Computed values

With hybrid DFT (HSE06), we obtain for the (100) surface of CaMgSi2P4 in I-4 (9.5 Å film) a surface electron affinity of 4.48 eV.
With DFT (r2SCAN), we obtain for lithium cesium chromate (CsLiCrO<sub>4</sub>) in P2<sub>1</sub>/c a static dielectric constant of 7.2.
With DFT (r2SCAN), we obtain for barium calcium borate fluoride (BaCa(BO<sub>3</sub>)F) in Cm a mean electron effective mass of 0.58 m_e.
Calculations on LaY<sub>2</sub>Mn<sub>4</sub>Sn<sub>4</sub> in Immm with HSEsol yield a theoretical band gap of 0.00 eV.
Calculations on BaAu<sub>2</sub>Te<sub>2</sub>S<sub>6</sub> in P-1 with r²SCAN+rVV10 yield an elastic constant (C45) of -4.0 GPa, an elastic constant (C46) of 2.2 GPa and an elastic constant (C56) of -3.8 GPa.
Calculations on the marcasite-type NiSb<sub>2</sub> (110)/tetragonal CuGaTe<sub>2</sub> (110) interface with r²SCAN+rVV10 yield a shortest distance across of 2.38 Å and an interface dipole of 0.150 eV.
Calculations on Sb(BO<sub>3</sub>)(TeO<sub>3</sub>) in P31c with an optimally tuned hybrid (PBE-based) yield a tuned share of exact exchange at short range of 26.1 % and a spread of the Wannier function that it's tuned on of 0.87 Å².
Calculations on Li<sub>2</sub>Pu<sub>2</sub>Br<sub>7</sub> in P-1 with r²SCAN+rVV10 yield an energy above hull of 139 meV/atom, a cohesive energy of 3.64 eV/atom, a density of 3.61 g/cm³ and a formation energy with spin-orbit coupling of -1.678 eV/atom.
Calculations on Li3Pb in Fm-3m with DFT (r2SCAN) yield an interband ε2 (3 eV) of 25 and an interband ε2 (5 eV) of 4.4.
Calculations on Pd<sub>8</sub>As<sub>2</sub>P in C2/m with DFT (r2SCAN) yield a width of hyperbolic range of 0.00 eV and a mean interband ε2 from 800 to 2500 nm of 34.
With hybrid DFT (HSE06), we obtain for P on N's site next to interstitial H in wurtzite GaN in P63mc a net spin moment (charge +1) of 0 μB and a net spin moment (charge -1) of 0 μB.
Calculations on the (010) face of orthorhombic SrCuO<sub>2</sub> (O-terminated, with Sr beneath) with DFT (r2SCAN) yield a tensile surface stress averaged over directions of 1.8 N/m.
Calculations on Ta<sub>4</sub>Ni<sub>5</sub>Sn<sub>5</sub> in I-4 with DFT (r2SCAN) yield an electrons per atom (filled shells, Sn 5p) of 3.0 and a band centre from the valence band top (filled shells, Sn 5p) of -2.73 eV.
With r²SCAN+U, we obtain for RbCo<sub>2</sub>O<sub>4</sub> in Pmmn an electrons per atom (filled shells, Rb 4p) of 6.0, a band centre from the valence band top (filled shells, Rb 4p) of -9.93 eV, an electrons per atom (filled shells, Co 3d) of 7.0, a band centre from the valence band top (filled shells, Co 3d) of -2.77 eV, an electrons per atom (filled shells, O 2p) of 5.0 and a band centre from the valence band top (filled shells, O 2p) of -3.13 eV.
With DFT (r2SCAN), we obtain for Pd<sub>8</sub>PTe<sub>2</sub> in C2/m a formation energy of -0.31 eV/atom.
Calculations on BaPbCl2F2 in P4mm with DD-r²SCANH with spin-orbit coupling yield a theoretical band gap of 5.95 eV.
Calculations on InAu<sub>2</sub>Sb in Pm with r²SCAN+SOC yield a density of states within about 0.2 eV of the Fermi level of 0.386 states/eV per atom and a mean Fermi velocity of 9.073 10⁵ m/s.
Calculations on Ca2AgAs in Fm-3m with DFT (r2SCAN) yield a volume of 24.0 Å³/atom.
Calculations on MgNi<sub>2</sub>Te<sub>3</sub> in P6<sub>3</sub>22 (biaxial ε<sub>∥</sub> = +1.6%, (0001) plane) with MGGAC yield a density of states within about 0.4 eV of the Fermi level of 0.579 states/eV per atom.
With DFT (r2SCAN), we obtain for KLiSeO3·2H2O in P1 a formation energy of -1.34 eV/atom.
Calculations on Li2AuSb in F-43m with r²SCAN+rVV10 yield a formation energy of -0.57 eV/atom.
With DFT (r2SCAN), we obtain for Al<sub>4</sub>BPAs<sub>4</sub> in Imm2 a hole mass (harmonic mean over directions) of 0.282 m_e.
With r²SCAN+rVV10, we obtain for NaLiSc<sub>2</sub>Te<sub>4</sub> in P-3m1 a shear modulus of 25 GPa and a Young's modulus of 62 GPa.
Calculations on AlNb<sub>5</sub> in Cmmm (at a pressure of 7.5 GPa) with HISS yield a volume of 16.8 Å³/atom.
Calculations on ScSnF7 in P21/c (at 300 K) with DFT (r2SCAN) yield a cubic forces at classical thermal displacements percent of harmonic of 17, a four phonon percent of heat carrying phonons scattering of 12 and a tunnelling percent of conductivity of 37.
Calculations on BaSrCuGe in R3m with r²SCAN+rVV10 yield an electrons per atom (filled shells, Ge 4p) of 4.1 and a band centre from the Fermi level (filled shells, Ge 4p) of -1.95 eV.
Calculations on Eu(NO<sub>3</sub>)(OH)<sub>2</sub> in P2<sub>1</sub> with r²SCAN+rVV10 yield an energy above hull of 0.0 meV/atom, a cohesive energy of 4.39 eV/atom and a density of 4.66 g/cm³.
With DFT (r2SCAN), we obtain for Cr<sub>3</sub>N<sub>2</sub> in I4/mmm a states at the Fermi level per eV per atom of its element (Cr 3d) of 0.14 and a states at the Fermi level per eV per atom of its element (N 2p) of 0.028.
Calculations on ordered CdTe<sub>0.8</sub>S<sub>0.2</sub> in R3m with GW (G₀W₀@r²SCAN) yield a theoretical band gap of 1.37 eV.
Calculations on Sc2Hf3N4 in P-3m1 with DFT (r2SCAN) yield a highest mode slope of 3.3 cm-1/GPa, a highest mode Gruneisen parameter of 1.19, a least Gruneisen parameter of modes from 50 cm-1 of 0.1 and a bulk modulus of 213 GPa.
Calculations on Na<sub>2</sub>CuP<sub>4</sub>O<sub>12</sub> in C2/c with r²SCAN+U yield a quadrupole coupling size (Cu) of 102 MHz and a highest NQR line (Cu) of 51.2 MHz.
Calculations on Ca2RuSnN in P4/mmm with DFT (r2SCAN) yield a shear modulus of 39.3 GPa, a Young's modulus of 101 GPa, a Poisson ratio of 0.28, a density of 5.30 g/cm³ and a hydrostatic bulk modulus of 67.7 GPa.